## monoclinic SrPbBr4 (space group P21)
r2SCAN+rVV10 results
density: 5.16 g/cm³
cohesive energy: 3.56 eV/atom